{"formula": "sodium metathioborate (NaBS2)", "sg": "R-3c", "case": "missing S atom (v_{S}), site 18e at 0.24 0 0.25", "xc": "r²SCAN with HSE06 band edges", "remark": "further charges may be stable", "zero-phonon line (ZPL) for hole capture at q = 0 [eV]": 1.86, "lattice relaxation energy for hole capture by the 0 charge state [eV]": 1.07, "mean phonon energy of the q → q + 1 hole-capture transition with q = 0 [meV]": 56, "lower bound to the Huang-Rhys S factor for hole capture at a centre in charge state 0": 19.2, "classical activation barrier to radiationless hole capture at a centre of charge 0 [eV]": 0.15, "PL peak position for radiative hole capture by the 0 charge state [eV]": 0.79}
{"formula": "SrGa2S4", "sg": "Cccm", "case": "(023) surface, ending in half a plane of Ga2S2 over S", "xc": "r2SCAN meta-GGA", "out-of-plane displacement of outer gallium atoms (positive away from the slab centre) [angstrom]": -1.12, "out-of-plane displacement of outer sulfur atoms (positive away from the slab centre) [angstrom]": 0.05}
{"formula": "Sn3S2Te4", "sg": "P3m1", "case": "+3% uniaxial strain along [11-20]", "xc": "r²SCAN+D3(BJ)", "electronic DOS in a window of about ±0.2 eV centered on the Fermi energy [states/eV per atom]": 0.201, "uniaxial stress (tension positive) [GPa]": 1.674}
{"formula": "Ta3Nb3GaPt", "sg": "R-3", "case": "2 + 2 superlattice", "xc": "r2SCAN meta-GGA", "formation energy [eV per atom]": -0.33}
{"formula": "Ti2AlC", "sg": "R-3m", "case": "neutral missing Al atom (v_{Al}), Al-rich", "xc": "r2SCAN meta-GGA", "unrelaxed formation energy E_f [eV]": 2.36, "ΔM_net [μB]": 0.0}
{"formula": "In3Br4", "sg": "Pm-3m", "xc": "r²SCAN+rVV10", "calculated bandgap energy [eV]": 0.00}
{"formula": "ZnTi(SO4)3", "sg": "R3c", "xc": "r2SCAN meta-GGA", "highest LO frequency of the IR-active modes [cm-1]": 1307}
{"formula": "MnIr4", "sg": "I4/m", "xc": "r2SCAN meta-GGA", "N(E_F) [per eV per atom]": 0.77}
{"formula": "NaTlNpBr6", "sg": "P-31c", "xc": "r²SCAN+rVV10", "electron eff. mass (ab plane) [m0]": 15, "electron m* (∥ c) [m0]": 24}
{"formula": "InFeB2O6", "sg": "R-3", "xc": "r2SCAN meta-GGA", "remark": "not the ground state", "calculated bandgap energy [eV]": 1.71}
{"formula": "Y2Rh3IrP4", "sg": "P-4m2", "xc": "r2SCAN meta-GGA", "average Bader volume of Y [Å3]": 14.3, "average Bader volume of Rh [Å3]": 16.6, "average Bader volume of Ir [Å3]": 19.4, "average Bader volume of P [Å3]": 15.2}
{"formula": "Cs2Gd7SiCl18", "sg": "R-3", "xc": "r²SCAN+rVV10", "number of electrons in occupied 5p states per Cs atom": 6.0, "occupied Cs 5p band center relative to the valence band maximum [eV]": -9.79, "number of electrons in occupied 5d states per Gd atom": 1.5, "occupied Gd 5d band center relative to the valence band maximum [eV]": -4.96, "number of electrons in occupied 4f states per Gd atom": 7.1, "occupied Gd 4f band center relative to the valence band maximum [eV]": -6.55}